formula  symmetry  functional  formation energy [eV per atom]
K2ZnPu3O12  P-1  r2SCAN+U  -2.25
YIr6Ge4  P-6m2  r2SCAN  -0.54